First-principles data

When GdCd3 (space group P63/mmc, #194) is calculated with r2SCAN, the cell volume (8 atoms) is 189.2 Å³ and the volume per atom is 23.65 Å³.

When Ge6SiC (space group R3m, #160) is calculated with r2SCAN+rVV10, the cell volume (hexagonal axes) is 468.7 Å³ and the number of atoms in the cell is 24.

We ran r2SCAN on NiAl2 (space group I4/mmm) and found that its cell volume (Z = 4) is 178.7 Å³.

We ran WC on NaLaAuBi (space group F-43m, #216) and found that its cell volume (Z = 4) is 427.4 Å³ and its volume per atom is 26.71 Å³.

We ran PBE on TmCoS3 (space group Pnma, #62) and found that its cell volume (Z = 4) is 332.8 Å³.

When Pb2IClF2 (space group P4/nmm, #129) is calculated with r2SCAN+rVV10, the cell volume (Z = 2) is 278.5 Å³.

We ran r2SCAN on Pt3CuAl2 (space group P4/mmm, #123) and found that its cell volume (Z = 1) is 84.03 Å³.

We ran r2SCAN on Sc2InN3 (space group Immm, #71) and found that its cell volume (12 atoms) is 141.6 Å³ and its volume per atom is 11.80 Å³.

When SnGe (space group P63mc, #186) is calculated with PBE+D3(BJ), the cell volume is 117.6 Å³ and the number of formula units Z is 2.

We ran PBE on Cu3Au-type Nb3Si and found that its cell volume (4 atoms) is 67.15 Å³.

When ZnPdO2 (space group Pmna, #53) is calculated with SevenNet-0 (machine-learned potential), the cell volume is 101.4 Å³ and the number of atoms in the cell is 8.

We ran r2SCAN on CoPdNi2 (space group R3m, #160) and found that its cell volume (hexagonal axes) is 142.3 Å³ and its number of atoms in the cell is 12.